AgAl7F24 (#2), NM calculation; r2SCAN0; calculated band gap E_g: 2.87 eV
a-Ge38In19Se43; r2SCAN+rVV10 (remark: a learned potential made the glass; this method failed its lab check; its conductivities tend to be low); κ_AF at 600 K: 0.221 W/(m·K)
KHg2F6 (#12); r2SCAN+rVV10; T_vis of a 10 nm film: 96 %; hyperbolic window width: 1.69 eV; interband ε_2 averaged over 800–2500 nm: 0.01
Mg15Ti2O14NF4 (Pm); r2SCAN, for the best-conducting or the mean polarisation; lowest plasmon energy (best-conducting or mean polarization): 1.29 eV
Ba2CuZnSb2F14 (C2/c); r²SCAN; net magnetization: 0.05 μ_B/atom
La5SnSb4 (#87); r2SCAN+rVV10; average Bader volume of La: 24.8 Å^3; average Bader volume of Sn: 44.9 Å^3; average Bader volume of Sb: 44.9 Å^3
TmOsB2 (#62); r²SCAN; V/N: 12.1 Å³ per atom
columbite-type magnesium metavanadate, hydrogen interstitial; r2SCAN with HSE06 band edges; charge-state transition level (+/0) referenced to the VBM: 2.62 eV; charge-state transition level (+/0) under the CBM: 0.95 eV
Pd8Ga2Bi (#12); HSE06 (remark: doubtful: it includes the strain energy of another functional's geometry); formation energy: -0.61 eV atom⁻¹
PuP2IO8 (#12); r²SCAN; energy above the convex hull: 65 meV/atom; cohesive energy E_c: 5.07 eV atom⁻¹; theoretical density: 4.05 g/cm³; formation energy with SOC: -2.258 eV atom⁻¹
LaInGe (#63); r²SCAN; CIELAB lightness L*: 81; a* coordinate in CIELAB color space: -3; b* (CIELAB color): 0.00; CIE 1976 a,b chroma: 3
magnesium cyanamide (MgCN2) (#166), magnesium self-interstitial; HSE06; charge-state transition level (2+/+) referenced to the VBM: 2.31 eV; charge-state transition level (2+/+) under the CBM: 2.78 eV
chromium ditelluride (CrTe2) (#58), +1% biaxial strain in (001), no Poisson relaxation; PBEsol (remark: not the ground state); density of states N(E) averaged over approximately E_F ± 0.2 eV: 0.553 states/eV per atom; highest spin magnetic moment among all atomic sites: 2.374 μ_B; strain energy E_s: 2.561 meV/atom; average in-plane normal stress (+ tensile, − compressive): 1.768 GPa
LiPdAl2 (#225); r²SCAN; absorptive part of the interband relative permittivity at 3 eV: 17; absorptive part of the interband relative permittivity at 5 eV: 5.5
LiCuO2 (#47); r2SCAN+U; V/N: 13.8 Å³ per atom
WPtAu (#107), keeping the WPtNi lattice; PBEsol (remark: doubtful); Drude plasma energy ħω_p along the c axis: 5.532 eV